DFT results

ScAlCO (No. 166) by r2SCAN, harmonic, at constant volume => r²SCAN-calculated harmonic lattice heat capacity C_v at 298 K 70.8 J/(mol K)